[rev-vdW-DF2] Hf4SnS10 [C2/m], sheet, 2 layers: cleavage energy Ecl = 0.32 J m⁻²
[PET-OMAD-S+D3(BJ) (machine-learned potential)] orthorhombic STeW [Imm2, No. 44], two-dimensional crystal, number of layers: 1: cleavage energy Ecl = 0.97 J m⁻²
[LDA] hexagonal C₂FKO₆Pb₂ [P6₃/mmc, No. 194], two-dimensional crystal, 2 layers thick: cleavage energy Ecl = 0.52 J m⁻²
[vdW-DF3-opt2] rhombohedral PtSe₆Sn₂ [R3̄, No. 148], two-dimensional crystal, number of layers: 1: cleavage energy Ecl = 0.31 J m⁻²
[rVV10] trigonal NiO₈Re₂ [P3̄m1, No. 164], two-dimensional crystal, 2 layers thick: cleavage energy Ecl = 0.48 J m⁻²
[r2SCAN+D3(BJ)] rhombohedral ordered Hf₀.₇₅Ti₀.₂₅S₂ [R3̄m, No. 166], two-dimensional crystal, 3 layers thick: cleavage energy Ecl = 0.37 J m⁻²
[rVV10] MnS2 [R-3m], sheet, 2 layers: cleavage energy Ecl = 0.33 J m⁻²
[optB88-vdW] monoclinic NbS₈Sn₃ [C2/m, No. 12], two-dimensional crystal, 2 layers thick (remark: doubtful: the cells may differ in a second way, such as a distortion that only some of them made, so their differences needn't come from the stated change): cleavage energy Ecl = 0.38 J m⁻²
[r2SCAN+D3(BJ)] monoclinic ordered In₂S₁.₅Se₁.₅ [Pm, No. 6], two-dimensional crystal, number of layers: 1: cleavage energy Ecl = 0.37 J m⁻²
[HSE06+D3] orthorhombic AsO₂ [Pnma, No. 62], two-dimensional crystal, number of layers: 1: cleavage energy Ecl = 0.80 J m⁻²
[rVV10] trigonal I₇Nb₃Te [P3m1, No. 156], two-dimensional crystal, 3 layers thick: cleavage energy Ecl = 0.41 J m⁻²
[SevenNet-0+D3(BJ) (machine-learned potential)] monoclinic BiSbSc₂Te₆ [Pm, No. 6], two-dimensional crystal, number of layers: 1: cleavage energy Ecl = 0.45 J m⁻²
[r2SCAN+D3(BJ)] monoclinic ordered TiSnS₀.₅Se₃.₅ [Cm, No. 8], two-dimensional crystal, number of layers: 1: cleavage energy Ecl = 0.34 J m⁻²
[r2SCAN+D3(BJ)] rhombohedral AgSb₂Te₄ [R3̄m, No. 166], two-dimensional crystal, number of layers: 1: cleavage energy Ecl = 0.38 J m⁻²
[rVV10] monoclinic CdPSSe₂ [C2/m, No. 12], two-dimensional crystal, number of layers: 1: cleavage energy Ecl = 0.33 J m⁻²
[HSE06+D3] rhombohedral Bi₂O₄Sr [R3̄m, No. 166], two-dimensional crystal, number of layers: 1: cleavage energy Ecl = 0.20 J m⁻²
[r2SCAN+D3(BJ)] ZrTi2Sn2S10 [C2/m], sheet, 2 layers: cleavage energy Ecl = 0.35 J m⁻²
[rVV10] monoclinic PtSe₄Te [C2/m, No. 12], two-dimensional crystal, number of layers: 1: cleavage energy Ecl = 0.46 J m⁻²
[r2SCAN+D3(BJ)] GaGeSe [R-3m], sheet, 2 layers: cleavage energy Ecl = 0.27 J m⁻²
[HSE06+D3] TeSe2 [R-3m], sheet, 1 layer: cleavage energy Ecl = 0.22 J m⁻²
[LDA] Ga2S2Te [R-3m], sheet, 2 layers: cleavage energy Ecl = 0.24 J m⁻²
[HSE06+D3] rhombohedral GeI₂La₂ [R3̄m, No. 166], two-dimensional crystal, 3 layers thick: cleavage energy Ecl = 0.15 J m⁻²
[HSE06+D3] hexagonal NiO₂ [P6₃mc, No. 186], two-dimensional crystal, number of layers: 1: cleavage energy Ecl = 0.27 J m⁻²
[LDA] 1T-PtSe₂, two-dimensional crystal, 2 layers thick: cleavage energy Ecl = 0.42 J m⁻²
[r2SCAN+D3(BJ)] trigonal Sb₂Te₃ [P3̄m1, No. 164], two-dimensional crystal, 2 layers thick: cleavage energy Ecl = 0.31 J m⁻²
[rVV10] rhombohedral S₂Zr [R3̄m, No. 166], two-dimensional crystal, 3 layers thick: cleavage energy Ecl = 0.36 J m⁻²
[rVV10] Na2TcI6 [R-3], sheet, 2 layers: cleavage energy Ecl = 0.32 J m⁻²
[r2SCAN+D3(BJ)] orthorhombic Mg₃O₈Sn₅ [Cmm2, No. 35], two-dimensional crystal, 2 layers thick: cleavage energy Ecl = 0.37 J m⁻²
[r2SCAN+D3(BJ)] Cu2TeCl6 [R-3], sheet, 1 layer: cleavage energy Ecl = 0.25 J m⁻²
[r2SCAN+D3(BJ)] Zr3S2Se3Te [Cm], sheet, 1 layer: cleavage energy Ecl = 0.33 J m⁻²